DFT results

r2SCAN run on Cd2OSe in #62 finished: atomic volume = 20 Å³ per atom
PBEsol run on Zr3CoNi2Ga3 in P-62m finished: atomic volume = 15 Å³ per atom